| Formula | Symmetry | Method | Remark | Result |
|---|---|---|---|---|
| FePtNi10 | C2/m | MACE-MPA-0 (machine-learned potential) | - | volume 11.5 Å^3/atom |
| P63/mmc Hf3Al3C5(0001) on F-43m ZnTe(110) | - | r²SCAN+rVV10 | this method failed a lab check: work of separation | W_sep 1.45 J/m^2 |